## Cd2NpMoO8 in Cmmm
r2SCAN+U results
total magnetic moment: 0.00 μB/formula unit

## FeCoNi in P3m1
PBE+D2 results
remark: another spin order may be lower
total magnetic moment: 4.75 μB/formula unit

## Pb2FeNbO6 in Fm-3m
DFT (r2SCAN) results
total magnetic moment: 0.00 μB/formula unit

## NbFePd14 in P4/mmm
DFT (r2SCAN) results
total magnetic moment: 4.77 μB/formula unit

## Rb4Al4Si19 in R3c
LAK results
total magnetic moment: 0.00 μB/formula unit

## Hf2GeSi3 in Pmmn
DFT (r2SCAN) results
total magnetic moment: 0.00 μB/formula unit

## barium manganate(V) (Ba3Mn2O8) in R-3m
DFT (r2SCAN) results
total magnetic moment: 0.00 μB/formula unit

## BaZn2Sb2 in I4/mmm
r2SCAN+rVV10 results
total magnetic moment: 0.00 μB/formula unit

## Mn2Ga2Se5 in P-3m1
DFT (LDA) results
remark: not the ground state
total magnetic moment: 7.89 μB/formula unit

## Cs2LiAgPo2 in Pmma
r2SCAN+rVV10 results
total magnetic moment: 0.00 μB/formula unit

## KFe3(CO3)4 in C2
r2SCAN+U results
total magnetic moment: 0.00 μB/formula unit

## Au3Ni4 in C2/m
DFT (r2SCAN) results
remark: another spin order may be lower
total magnetic moment: 2.60 μB/formula unit